Computed values

Formula  Symmetry  Theory  Mean distance between the magnesium site and the 9 closest atoms [angstrom]
MgAs<sub>2</sub>  P2<sub>1</sub>/m  DFT (PBEsol)  2.909